We ran r2SCAN on the (101) surface of Pt2Si (I4/mmm) (ending in Pt over Si) and found that its work function is 4.96 eV. Measurements on Pt2Si (I4/mmm) find a work function of 5.6 eV.

When PrTbO2Br2 (P4mm) is calculated with r2SCAN+rVV10, the mean electron effective mass is 0.65 electron masses.

When the calcium vanadium iodide Ca3VI8 (#166) is calculated with r2SCAN+U+rVV10 shifted to the HSE06 gap, the onset of direct absorption at 1 per μm is 4.64 eV, the calculated onset above band gap is 0.72 eV, the onset of direct absorption at 10 per μm is 5.41 eV, the direct absorption at 589 nm is 0.00 per μm and the efficiency of an ideal solar cell 0.5 μm thick by direct absorption is 0.0 %.

We ran PBEsol on Ti4N2PSe (#187) and found that its volume is 12.3 Å³ per atom.

We ran r2SCAN+U on Ni2FeO2(BO3) (#55) and found that its calculated band gap is 1.84 eV.

When P-6m2 InSe(0001) on P6/mmm Li3N(10-10) is calculated with r2SCAN+rVV10 with HSE06 band edges, the valence offset (film less substrate) is -0.764 eV and the conduction offset (film less substrate) is -1.67 eV.

When P-6m2 TaN(11-20) on Pna21 MgSiN2(010) is calculated with r2SCAN+rVV10, the shortest distance across is 1.99 Å and the interface dipole is 0.16 eV.

When the neodymium thorium nitride Nd3ThN4 (#65) is calculated with r2SCAN, with independent particles, the film's extinction coefficient k at 365 nm is 0.88 and the film's refractive index n at 365 nm is 2.39.

When Cm2GeMoO8 (#82) is calculated with r2SCAN, the field gradient Vzz (Ge) is 2.71 ×10²¹ V/m², the field gradient's asymmetry (Ge) is 0.00, the quadrupole coupling size (Ge) is 12.8 MHz, the highest NQR line (Ge) is 2.14 MHz, the field gradient Vzz (Mo) is 10.9 ×10²¹ V/m² and the field gradient's asymmetry (Mo) is 0.00.

When a sheet of In2HfSe3 (P21/m) (1 layer) is calculated with HSE06, the calculated smallest direct gap is 1.106 eV.

We ran r2SCAN on the (10-10) face of Zr-Mn-Pd compound ZrMn2Pd3 (#164) and found that its surface energy is 1.72 J/m².

We ran PET-MAD-S 1.6 (machine-learned potential) on the Ag-Cu compound Ag3Cu5 (#8) and found that its bulk modulus is 117 GPa.

When ordered Al0.5In0.5N (#31) is calculated with PET-OMAD-S (machine-learned potential), the volume is 12.7 Å³ per atom.

We ran r2SCAN on the Hf-Mn-Fe compound Hf6MnFe5 (#71) and found that its net magnetic moment is 0.00 μB per atom.

When a Ca-on-Y antisite defect in calcium yttrium sulfide CaY2S4 (#62) (Wyckoff position 4c at (0.39, 0.25, 0.92)) is calculated with r2SCAN with HSE06 band edges (remark: further charges may be stable), the emission width at 300 K (electron capture at charge 0) is 0.47 eV.

We ran DSH on Ba3Sb2O8 (#166) (-2.4% biaxial strain parallel to (0001)) and found that its calculated band gap is 6.50 eV.

We ran r2SCAN on the Fe-Rh-Ir compound Fe3Rh2Ir4 (#12) and found that its states at the Fermi level per eV per atom of its element (Fe 3d) is 0.55, its states at the Fermi level per eV per atom of its element (Rh 4d) is 0.65 and its states at the Fermi level per eV per atom of its element (Ir 5d) is 0.69.

When PrNiSn2 (Cmcm) is calculated with r2SCAN, the bulk modulus is 85 GPa.

We ran r2SCAN+rVV10 on the hafnium niobium aluminum carbide HfNb2AlC2 (#194) and found that its formation energy is -0.80 eV per atom.

When the Ba-Ni-Zn compound BaNiZn3 (#221) is calculated with r2SCAN, the field gradient Vzz (Ba) is 0.00 ×10²¹ V/m², the field gradient Vzz (Ni) is 0.00 ×10²¹ V/m², the field gradient Vzz (Zn) is -12.0 ×10²¹ V/m², the field gradient's asymmetry (Zn) is 0.00, the quadrupole coupling size (Zn) is 35.4 MHz and the highest NQR line (Zn) is 10.6 MHz.

We ran HSE06 + SOC on positive charge carriers (holes) in magnesium hafnium oxide Mg2HfO4 (#227) and found that its Seebeck coefficient at 900 K (doping 1e+18 per cm³) is 866 μV/K, its Seebeck coefficient at 900 K (doping 1e+19 per cm³) is 667 μV/K, its Seebeck coefficient at 900 K (doping 1e+20 per cm³) is 469 μV/K and its Seebeck coefficient at 900 K (doping 1e+21 per cm³) is 271 μV/K.

We ran r2SCAN shifted to the HSE06 gap on Cs2Ba(SeO3)2 (#166) and found that its refractive index at long wavelengths is 1.73, its electronic permittivity is 2.98, its refractive index at 589 nm is 1.75, its birefringence at long wavelengths is 0.108, its birefringence at 589 nm is 0.116 and its Abbe number is 41.

When CoFeP2O7 (#1) is calculated with HSE06, the sizes of the largest moments within atomic spheres (Fe) is 3.46 μB and the sizes of the largest moments within atomic spheres (Co) is 2.62 μB.

When K3Ir2O6F3 (R-3c) is calculated with r2SCAN, the largest atomic moment is 0.61 μB, the magnetisation is 0.00 T and the lead of parallel spins over the best other order is -113 meV per magnetic atom.